r2SCAN meta-GGA gives Cr3PoTe3 (space group Cm) a total moment μ_tot of 10.00 μB per formula unit.

r2SCAN meta-GGA gives Cd4ZnSe5 (cadmium zinc selenide) (space group R3m) a net magnetic moment of 0.00 μB/formula unit.

rMS-RPBEl predicts that the Sc-Zr-Ti-Au compound Sc2ZrTiAu8 (space group I4/mmm) (remark: another spin order may be lower) has a total magnetic moment of 0.94 μB/formula unit.

MS-PBEl gives stannite Ag2CoSnS4 (remark: another spin order may be lower) a total spin moment of 3.00 μB per formula unit.

r2SCAN meta-GGA gives Zn2CrO4 (space group C2/c) (remark: another spin order may be lower) a magnetic moment per formula unit of 2.00 μB.

DFT-LDA gives LaMnSi2 (lanthanum manganese silicide) (space group Cmcm) (remark: other calculations of this phase find no net moment) a magnetic moment of 1.64 μB per formula unit.

r2SCAN meta-GGA predicts that quadruple perovskite Cu3Mn4BiO12 has a total spin moment of 16.0 μB per formula unit.

r2SCAN meta-GGA gives Mn2NF (space group Cmcm) a net moment per formula unit of 1.59 μB.

r2SCAN meta-GGA predicts that Ba3SrSc2Ta2O12 (space group P42/mcm) has a total moment μ_tot of 0.00 μB per formula unit.

r2SCAN meta-GGA gives MnFeHfN3 (manganese iron hafnium nitride) (space group Pmn21) a magnetic moment of 0.00 μB/formula unit.

r2SCAN meta-GGA gives Na2FeGeS4 (space group I-42m) a magnetic moment per formula unit of 0.00 μB.

r²SCAN+U+rVV10 predicts that FeSbO3 (space group R-3) has a magnetic moment per formula unit of 0.00 μB.